Simulation summary

[WC] HfZrBa2O6 (P4/mmm, No. 123): unit cell volume (10 atoms) = 145.2 Å³